Simulation summary

Cu3Mg2Si [P63/mmc, No. 194] by DFT (r2SCAN) -> formation energy relative to the convex hull 0.0 meV atom⁻¹, cohesive energy Ec 3.54 eV/atom, density of states at the Fermi level 0.21 per eV per atom, Sommerfeld parameter γ from the bare DOS at EF 2.88 mJ/(mol K²), theoretical density 5.29 g/cm3